Computed values

When Cd3Se2Te(010) surface (Imm2) (d_slab = 13.2 Å) is calculated with r2SCAN+SOC, the surface electron affinity is 4.23 eV.

We ran r²SCAN on ZrRuSe (P4/nmm) and found that its density is 7.93 g/cm³, its cohesive energy is 5.60 eV/atom and its states at Fermi level is 0.646 per eV per atom.